Simulation summary

Rb3AuS2 (space group R-3c, #167)
functional: r2SCAN+rVV10
energy above hull (E_hull): 0.0 meV per atom
cohesive energy: 3.17 eV atom⁻¹
density ρ: 4.13 g/cm³
formation energy per atom including spin-orbit coupling: -1.091 eV atom⁻¹